Computed values

| formula | symmetry | theory | result |
|---|---|---|---|
| Co1 Cu1 Na1 O4 | P2/m, No. 10 | r²SCAN+U | states at the Fermi level per eV per atom of its element (Cu 3d) 0.67; states at the Fermi level per eV per atom of its element (Co 3d) 0.22; states at the Fermi level per eV per atom of its element (O 2p) 0.48 |
| MnCr2Se6 | C2/m | r²SCAN+rVV10 | states at the Fermi level per eV per atom of its element (Mn 3d) 0.11; states at the Fermi level per eV per atom of its element (Cr 3d) 0.43; states at the Fermi level per eV per atom of its element (Se 4p) 0.39 |
| O6 Pb2 Pt1 Sr1 | P2_1/c, No. 14 | r2SCAN meta-GGA | states at the Fermi level per eV per atom of its element (Sr 4d) 0.026; states at the Fermi level per eV per atom of its element (Pb 6s) 0.19; states at the Fermi level per eV per atom of its element (Pb 6p) 0.058; states at the Fermi level per eV per atom of its element (Pt 5d) 0.30; states at the Fermi level per eV per atom of its element (O 2p) 0.19 |
| La5Cu6 | Cmmm | r2SCAN meta-GGA | states at the Fermi level per eV per atom of its element (La 5d) 1.08; states at the Fermi level per eV per atom of its element (La 4f) 0.11; states at the Fermi level per eV per atom of its element (Cu 3d) 0.063 |
| B2 Co1 V1 | Pnma, No. 62 | r2SCAN meta-GGA | states at the Fermi level per eV per atom of its element (V 3d) 1.12; states at the Fermi level per eV per atom of its element (Co 3d) 0.95; states at the Fermi level per eV per atom of its element (B 2p) 0.10 |
| Pd8AgAs2 | C2/m | r2SCAN meta-GGA | states at the Fermi level per eV per atom of its element (Pd 4d) 0.31; states at the Fermi level per eV per atom of its element (Ag 4d) 0.090; states at the Fermi level per eV per atom of its element (As 4s) 0.076; states at the Fermi level per eV per atom of its element (As 4p) 0.47 |
| Cu5Au4Ga | P-1 | r2SCAN meta-GGA | states at the Fermi level per eV per atom of its element (Cu 3d) 0.10; states at the Fermi level per eV per atom of its element (Au 5d) 0.096; states at the Fermi level per eV per atom of its element (Ga 4s) 0.10; states at the Fermi level per eV per atom of its element (Ga 4p) 0.49 |
| Hf5 In2 | C2/m, No. 12 | r2SCAN meta-GGA | states at the Fermi level per eV per atom of its element (Hf 5d) 0.98; states at the Fermi level per eV per atom of its element (In 5s) 0.032; states at the Fermi level per eV per atom of its element (In 5p) 0.25 |
| L10 TiIr | - | r2SCAN meta-GGA | states at the Fermi level per eV per atom of its element (Ti 3d) 1.26; states at the Fermi level per eV per atom of its element (Ir 5d) 0.37 |
| Co3 Mg2 P1 | R-3m, No. 166 | r2SCAN meta-GGA | states at the Fermi level per eV per atom of its element (Co 3d) 0.44; states at the Fermi level per eV per atom of its element (P 3p) 0.10 |
| Pd3 Si1 | C2/m, No. 12 | r2SCAN meta-GGA | states at the Fermi level per eV per atom of its element (Pd 4d) 0.11; states at the Fermi level per eV per atom of its element (Si 3p) 0.14 |
| In2 Nb1 Se6 Ta2 | R32, No. 155 | r2SCAN meta-GGA | states at the Fermi level per eV per atom of its element (In 5s) 0.022; states at the Fermi level per eV per atom of its element (In 5p) 0.080; states at the Fermi level per eV per atom of its element (Ta 5d) 0.79; states at the Fermi level per eV per atom of its element (Nb 4d) 0.94; states at the Fermi level per eV per atom of its element (Se 4p) 0.072 |
| PuCuIn5 | P4/mmm | r2SCAN meta-GGA | states at the Fermi level per eV per atom of its element (Pu 6d) 0.43; states at the Fermi level per eV per atom of its element (Pu 5f) 2.23; states at the Fermi level per eV per atom of its element (Cu 3d) 0.15; states at the Fermi level per eV per atom of its element (In 5s) 0.070; states at the Fermi level per eV per atom of its element (In 5p) 0.27 |
| Al3 Cu2 Ni1 Sc1 Zr2 | Amm2, No. 38 | r2SCAN meta-GGA | states at the Fermi level per eV per atom of its element (Sc 3d) 0.87; states at the Fermi level per eV per atom of its element (Zr 4d) 1.04; states at the Fermi level per eV per atom of its element (Ni 3d) 0.30; states at the Fermi level per eV per atom of its element (Cu 3d) 0.15; states at the Fermi level per eV per atom of its element (Al 3p) 0.34 |
| As7 Rb4 Zn7 | Cmcm, No. 63 | r²SCAN+rVV10 | states at the Fermi level per eV per atom of its element (Zn 3d) 0.009; states at the Fermi level per eV per atom of its element (As 4s) 0.002; states at the Fermi level per eV per atom of its element (As 4p) 0.23 |
| Gd2 Mg1 Tl1 | Fm-3m, No. 225 | r2SCAN meta-GGA | states at the Fermi level per eV per atom of its element (Gd 5d) 0.24; states at the Fermi level per eV per atom of its element (Gd 4f) 0.008; states at the Fermi level per eV per atom of its element (Tl 6s) 0.018; states at the Fermi level per eV per atom of its element (Tl 6p) 0.076 |